Within r2SCAN+U+rVV10, Mn(OH)$_{3}$ (manganic hydroxide) (space group P2$_{1}$2$_{1}$2$_{1}$, orthorhombic) is found to have a volume of 8 A^3/atom. Within r2SCAN+rVV10, silver gold sulfide (AgAuS) (space group Cmme, orthorhombic) is found to have a volume of 22 A^3/atom. Within r²SCAN, Ba2AlRuO6 (space group P-3m1) is found to have a magnetic moment per atom of 0.0 Bohr magnetons per atom. potassium gold yttrium chloride (K$_{2}$AuYCl$_{6}$) (space group Fm$\bar{3}$m, cubic) was studied in PBE (remark: doubtful), where its electron band mass equals 0.41 mₑ. Ca2MoWO8 (space group I-4) was studied in PBEsol (remark: doubtful), where its harmonic mean of the directional hole effective masses equals 2.089 mₑ. Within PBEsol, a neutral V$_\text{O}$ center (next to 1 Mg and 3 Zn) in magnesium zinc oxide (MgZnO$_{2}$) (space group P3m1, trigonal) (biaxially strained by -4.5% in the (0001) plane, supercell of 36 atoms, pure-element chemical potentials) is found to have a ΔE$_{f}$ of 3.9 eV. K2TeI2Cl4 (space group I4/m) was studied in r2SCAN+rVV10, where its volume equals 33 A^3/atom. Within r2SCAN+rVV10, BaP2 (space group P21/c) is found to have a magnetic moment per atom of 0.0 Bohr magnetons per atom. SiSn (space group P$\bar{6}$m2, hexagonal) (+2.25% biaxial strain parallel to (0001)) was studied in r²SCAN, where its lattice parameter a equals 4.327 Å, its lattice parameter c equals 6.950 Å, its D$_{calc}$ equals 4.325 g/cm3, its avg. NN distance r$_{NN}$ equals 2.510 Å, its shortest Sn nearest-neighbour distance equals 2.643 Å and its maximum first-shell bond length around tin equals 2.849 Å. Within r²SCAN, gold thorium nitride (AuTh$_{2}$N$_{2}$) (space group P$\bar{3}$m1, trigonal) is found to have a magnetic moment per atom of 0.0 Bohr magnetons per atom. Heusler ScNi$_{2}$Al was studied in PBEsol, where its bulk modulus B$_{0}$ equals 144 GPa. strontium silver scandium sulfide (SrAgScS$_{3}$) (space group Cmcm, orthorhombic) was studied in PBEsol, where its calculated minimum direct band gap equals 1.40 eV. Within r²SCAN, intermetallic RuBe$_{2}$ (space group P$\bar{6}$2m, hexagonal) is found to have a ΔH$_{f}$ of 0.0 eV atom⁻¹. Within HSE06, BaPoO$_{3}$ (space group Imma, orthorhombic) is found to have a magnetic moment per atom of 0.0 Bohr magnetons per atom. Within PBE+D3(BJ), ZnO (zinc(II) oxide) is found to have an electron band mass of 0.16 mₑ. Measurements on ZnO (P63mc) find an electron mass of 0.24 m_e (298 K). Within PBEsol with the coupling to phonons, Zr2Pd (space group I4/mcm) is found to have an electronic specific heat coefficient γ of 15.94 mJ/(mol K²).